PET-OMat-S (machine-learned potential) gives Cr2TiNbHf2N6 (C2) (remark: doubtful: the cell and its end members may not have kept one structure) a ΔH_mix relative to CrTiHfN3 (Imm2) and CrNbHfN3 (Imm2) of 0.663 meV atom⁻¹. r²SCAN predicts that Au2Co2La5 (P-1, no. 2) has an average Bader volume per La atom of 24.7 Å^3, an average Bader volume per Co atom of 24.1 Å^3 and an average Bader volume per Au atom of 33.3 Å^3. r²SCAN predicts that Cs3F6Zn (C2/m, no. 12) has a magnetisation μ_0M of 0.056 T and a spin polarization of the density of states at the Fermi level of -100 %. r²SCAN gives AgCaSi3Sr (Fmmm, no. 69) a magnitude of e²qQ/h at the Ca site of 0.156 MHz, a highest NQR transition frequency for Ca of 0.032 MHz, a principal EFG component V_zz at the Ag site of 15.0 ×10²¹ V/m² and a quadrupole asymmetry parameter for silver of 0.14. HSE06 predicts that La2MgY (P4mm, no. 99) has an electronic DOS in a window of about ±0.2 eV centered on the Fermi energy of 1.035 states/eV per atom and a Fermi-surface average of v_F of 2.841 10⁵ m/s. r²SCAN gives Au3Lu (Pmmn, no. 59) (remark: metallic, and in good metals electrons carry most of the heat) a Pugh ratio (K/G) of 3.53, a P-wave velocity V_P of 3.21 km/s, a transverse sound velocity of 1.46 km/s, a v_m of 1.64 km/s, a Debye characteristic temperature of 183 K and a lower limit of lattice thermal conductivity of 0.48 W/(m K). r2SCAN with HSE06 band edges predicts that a Ru-on-C substitution (Ru_{C}) in 4H-CSi (site 2a at 0 0 0.19) has a zero-phonon line energy E_ZPL for capture of an electron by the defect with charge +1 of 2.30 eV and an emission FWHM at 300 K for electron capture in charge state +1 of 0.58 eV. r²SCAN predicts that TiV5W2 (I4/mmm) has a magnetisation μ_0M of 0.25 T and a spin polarization of the density of states at the Fermi level of 3 %. HSE06 gives Co5IrSc6 (Cmmm, no. 65) (+3% uniaxial strain along [001]) a computed bandgap energy of 0.0 eV. r2SCAN + SOC predicts that Ba2BrClH2 (P4mm, no. 99) has a r²SCAN bandgap including SOC of 3.68 eV. r2SCAN+rVV10 gives amorphous Ta53Si25Hf22 oxide (remark: a learned potential made the glass) a volumetric mass density of 6.555 g/cm3, a Young's modulus E of 95.972 GPa, a ⟨CN_cation⟩ of 5.271, a bond length (mean) of 1.921 Å and a ΔE_f of -3.132 eV atom⁻¹. PBEsol gives monoclinic Ga2O3 (temperature: 300) a phonon thermal conductivity κ_ph in the best heat-conducting direction at 300 K (Boltzmann transport, PBEsol functional) of 20.90 W/(m K), a directionally averaged isotopically pure lattice thermal conductivity κ_lat at 300 K from the Boltzmann transport equation with the PBEsol functional of 16.39 W/(m K), a relative contribution of four-phonon processes to the scattering of heat-carrying modes at 300 K, from the Boltzmann transport equation with the PBEsol functional of 5.3 %, a PBEsol BTE phonon MFP at 50% thermal conductivity accumulation at 300 K of 65.0 nm, a lattice thermal conductivity along the a axis at 300 K from the Boltzmann transport equation with the PBEsol functional of 12.38 W/(m K) and a lattice thermal conductivity along the b axis at 300 K from the Boltzmann transport equation with PBEsol of 20.90 W/(m K). In experiments on it, the thermal conductivity is 21 W/(m K) (β). r2SCAN+U predicts that AgFeO7P2 (P21/c, no. 14) has a magnetic moment of 0.0 Bohr magnetons per atom. HSE06 predicts that rock salt SZr (remark: doubtful) has an electronic DOS in a window of about ±0.2 eV centered on the Fermi energy of 0.560 states/eV per atom. r2SCAN + SOC gives electrons in DyBi2O4Cl (P4/mmm) a thermopower at 900 K for a doping level of 1e+18 cm⁻³ of -494 uV/K, a thermopower at 900 K for a doping level of 1e+19 cm⁻³ of -299 uV/K and a thermopower at 900 K for a doping level of 1e+20 cm⁻³ of -127 uV/K. r2SCAN+rVV10 gives Cl8Ga2Ge (C2/m, no. 12) a formation energy relative to the convex hull of 14 meV atom⁻¹, a cohesion energy of 3.12 eV atom⁻¹ and a ρ_calc of 2.78 g/cm3. r2SCAN+rVV10 with HSE06 band edges predicts that hexagonal ZnS(10-10) [4H polytype] grown on SrS2(100) has a barrier height for holes going from ZnS to SrS2 of -1.37 eV and a barrier height for electrons going from SrS2 to ZnS of -0.31 eV. PET-OMAD-S (machine-learned potential) gives Ga2SbBi (I-42d) a formation energy from the elements of 0.0 eV atom⁻¹. HSE06 gives AsGeIr (P21/c, no. 14) a computed bandgap energy of 0.3 eV. r²SCAN gives Au2LaPt3 (P6/mmm, no. 191) an Im ε_inter at ħω = 0.5 eV of 36, an Im ε_inter at ħω = 0.75 eV of 33, an Im ε_inter at ħω = 1 eV of 35, an Im ε_inter at ħω = 1.25 eV of 44, an Im ε_inter at ħω = 1.5 eV of 31 and an Im ε_inter at ħω = 2 eV of 23. r2SCAN+rVV10 gives AlLa2NSr (P4/mmm, no. 123) a N 2p electron count per atom (filled states) of 4.1 and a centre of gravity of the occupied N 2p states with respect to the Fermi energy of -2.62 eV. r²SCAN predicts that F6HHgNa2 (Pnnm, no. 58) has a magnetic moment of 0.1 Bohr magnetons per atom. r2SCAN with HSE06 band edges predicts that a Be interstitial (Be_{i}) in BeO4Zn3 (Pmn21, no. 31) (in the growth that favours it most) (remark: further charges may be stable) has a formation energy (E_F = E_g/2) of 1.28 eV. PET-OMat-S (machine-learned potential) predicts that AuInPd2 (P4/mmm, no. 123) has a min. optical phonon freq. at Γ (imag. as negative) of 90.89 cm-1.